Calculated properties

Within r²SCAN+rVV10, Y<sub>3</sub>Os<sub>8</sub>B<sub>6</sub> in Fmmm, No. 69 is found to have a magnetic moment per formula unit of 0.00 μB.

Cs<sub>2</sub>LiLaI<sub>6</sub> in I4/m, No. 87 was studied in r²SCAN+rVV10, where its magnetic moment per formula unit equals 0.00 μB.

Within DFT-r2SCAN, PdCu<sub>2</sub>H<sub>2</sub> in I4/mmm, No. 139 is found to have a magnetic moment per formula unit of 0.00 μB.

Na<sub>2</sub>CuFe<sub>3</sub>O<sub>8</sub> in P1, No. 1 was studied in DFT-r2SCAN, where its magnetic moment per formula unit equals 0.00 μB.

Sr<sub>2</sub>Pd<sub>3</sub>Sb<sub>3</sub> in Immm, No. 71 was studied in DFT-r2SCAN, where its magnetic moment per formula unit equals 0.00 μB.

Fe<sub>4</sub>Pt<sub>3</sub>Pd in Pmmm, No. 47 was studied in DFT (LDA), where its magnetic moment per formula unit equals 12.87 μB.

Within r²SCAN+rVV10, As<sub>4</sub>O<sub>9</sub>F<sub>2</sub> in I4/m, No. 87 is found to have a magnetic moment per formula unit of 0.00 μB.

Within r²SCAN0, MgBeF<sub>4</sub> in Cmcm, No. 63 is found to have a magnetic moment per formula unit of 0.00 μB.

Within r²SCAN+U+rVV10, CrMoCl<sub>6</sub> in Fdd2, No. 43 is found to have a magnetic moment per formula unit of 6.0 μB.

AlB2-type ScZn<sub>2</sub> was studied in DFT-PBE, where its magnetic moment per formula unit equals 0.00 μB.

Within r²SCAN+rVV10, ZnBe<sub>3</sub>Se<sub>4</sub> in Pmm2, No. 25 is found to have a magnetic moment per formula unit of 0.00 μB.

Within DFT-r2SCAN, Ca<sub>2</sub>Ti<sub>4</sub>V<sub>2</sub>O<sub>13</sub> in C2/m, No. 12 (remark: another spin order may be lower) is found to have a magnetic moment per formula unit of 4.0 μB.

Within DFT-r2SCAN, AlPO4 in Fddd is found to have a magnetic moment per formula unit of 0.00 μB.

Within DFT-r2SCAN, Ba<sub>12</sub>Pd<sub>6</sub>Bi in Im-3, No. 204 is found to have a magnetic moment per formula unit of 0.94 μB.

Within DFT (LDA), MnRh2Al in Fm-3m (remark: other calculations of this phase find no net moment) is found to have a magnetic moment per formula unit of 4.06 μB.

Within HSE06+D3(BJ), Cs<sub>4</sub>IrPtF<sub>12</sub> in P-3m1, No. 164 (remark: another spin order may be lower) is found to have a magnetic moment per formula unit of 1.00 μB.